DFT results

Compound	Symmetry	Theory	Remark	Excess enthalpy over a mechanical mixture of P213 RhBiS and P213 RhPS [meV atom⁻¹]
Rh<sub>4</sub>Bi<sub>3</sub>PS<sub>4</sub>	R3	SCAN+rVV10	doubtful: it includes the strain energy of another functional's geometry	71.86